Calculated properties

With PBE+D3(BJ), we obtain for Al3B3N3Sb2P (space group P-62m) a cell volume V of 182.7 Å³, a number of formula units Z of 1 and a volume per atom of 15.22 Å³.
With GGA-PBEsol, we obtain for Nb2CN (space group P-3m1) a cell volume V of 42.68 Å³ and a number of formula units Z of 1.
With r²SCAN, we obtain for intermetallic W2Rh4Pt3 (space group C2/m) a cell volume V of 264.2 Å³, a number of formula units Z of 2 and a volume per atom of 14.68 Å³.
With HSE12s, we obtain for YTiIr2 (space group P4/mmm) a cell volume V (4 atoms) of 68.03 Å³ and a volume per atom of 17.01 Å³.
Calculations on HfCuSn (space group P-6m2) with HSE06 yield a cell volume V of 111.2 Å³ and a number of formula units Z of 2.
Calculations on intermetallic PaPdGa5 (space group P4/mmm) with r²SCAN yield a cell volume V (Z = 1) of 129.2 Å³ and a volume per atom of 18.45 Å³.
Calculations on yttrium hafnium nitride (YHfN) (space group P-6m2) with HSE06 yield a cell volume V (Z = 2) of 105.4 Å³.
Calculations on intermetallic Fe2Pd8Ir (space group C2/m) with GGA-PBEsol yield a cell volume V of 309.4 Å³ and a number of atoms in the cell of 22.
With r²SCAN, we obtain for aluminum titanium selenide (AlTiSe3) (space group Pnma) a cell volume V of 495.8 Å³, a number of formula units Z of 4 and a volume per atom of 24.79 Å³.
With r²SCAN, we obtain for Fe3Mn3SiP2 (space group P-62m) a cell volume V of 105.5 Å³ and a number of atoms in the cell of 9.
Calculations on intermetallic TiTaCo4Pt2 (space group Pmm2) with EAM (force field) yield a cell volume V of 108.2 Å³, a number of atoms in the cell of 8 and a volume per atom of 13.53 Å³.
With r²SCAN, we obtain for Sn2OClF (space group Cmme) a cell volume V of 389.4 Å³, a number of formula units Z of 4 and a volume per atom of 19.47 Å³.